DFT results

According to HISS, CuMn (P4/mmm, No. 123) has a cell volume V of 29.06 Å³ and a number of atoms in the cell of 2.

According to PBE+D3(BJ), Pt4SSe7 (Pm) has a cell volume V of 234.2 Å³, a number of formula units Z of 1 and a volume per atom of 19.52 Å³.

At the r2SCAN level, HgLi2SiO4 (Pmn21, No. 31) shows a cell volume V (Z = 2) of 178.6 Å³.

At the PBE+D3(BJ) level, CdI2-type hafnium disulfide shows a cell volume V of 64.56 Å³ and a number of atoms in the cell of 3.

At the PBEsol level, Ru2Mo3Cr (R-3m, No. 166) shows a cell volume V (hexagonal axes, 18 atoms) of 258.8 Å³.

According to HSE06+D3, AlBr2 (C2/m, No. 12) has a cell volume V (12 atoms) of 418.0 Å³.

At the PBEsol level, VTiO4 (Pmn21, No. 31) shows a cell volume V of 120.5 Å³ and a number of atoms in the cell of 12.

According to vdW-DF3-opt1, La2AsTe (R-3m, No. 166) has a cell volume V (hexagonal axes, 12 atoms) of 371.2 Å³ and a volume per atom of 30.94 Å³.

At the r2SCAN+rVV10 level, ScCr2B6 (P6/mmm) shows a cell volume V of 151.9 Å³, a number of atoms in the cell of 18 and a volume per atom of 8.437 Å³.

At the r2SCAN level, K2Ta3O4F9 (P-6m2) shows a cell volume V (Z = 2) of 531.4 Å³.

At the PBE level, CsK3F4 (Pm-3m) shows a cell volume V of 179.5 Å³ and a number of formula units Z of 1.

At the HSE06 level, AlSiS (R-3m, No. 166) shows a cell volume V (hexagonal axes, 18 atoms) of 415.4 Å³ and a volume per atom of 23.08 Å³.